DFT results

Within DFT (r2SCAN), Rb$_{4}$Ga$_{4}$Ge$_{19}$ [P$\bar{4}$3n, no. 218] is found to have a magnetic moment per formula unit of 0.00 μB.
Eu2TeF2 [I4/mmm] was studied in BEEF-vdW, where its magnetic moment per formula unit equals 14.0 μB.
Yb2Ni12P7 [P-6] was studied in revPBE, where its magnetic moment per formula unit equals 0.00 μB.
RbCrF$_{6}$ [R$\bar{3}$, no. 148] was studied in DFT-PBEsol, where its magnetic moment per formula unit equals 1.00 μB.
W$_{3}$Mn$_{8}$Al [P3m1, no. 156] was studied in DFT (r2SCAN), where its magnetic moment per formula unit equals 0.00 μB.
CaZnGa [P6$_{3}$/mmc, no. 194] was studied in DFT-PBEsol, where its magnetic moment per formula unit equals 0.00 μB.
Within hybrid DFT (HSE06), Cu2ZnSiTe2S2 [C2] is found to have a magnetic moment per formula unit of 0.00 μB.
Ca$_{2}$Ga$_{2}$O$_{5}$ [Pbca, no. 61] was studied in hybrid DFT (HSE06), where its magnetic moment per formula unit equals 0.00 μB.
Within DFT (r2SCAN), HgZnGe$_{2}$O$_{6}$ [C2/c, no. 15] is found to have a magnetic moment per formula unit of 0.00 μB.
HfZrMnFe [F$\bar{4}$3m, no. 216] was studied in DFT (r2SCAN), where its magnetic moment per formula unit equals 3.78 μB.
Within vdW-DF-cx, Er(OH)2Cl [P21/m] (remark: 4f moments left out) is found to have a magnetic moment per formula unit of 0.00 μB.
lanthanum cobaltite (LaCoO$_{3}$) [P$\bar{1}$, no. 2] was studied in r2SCANh, where its magnetic moment per formula unit equals 2.0 μB.